{"formula": "YSbO3", "sg": "P2_1/c", "xc": "r2SCAN", "total magnetic moment per formula unit [μB]": 0.00}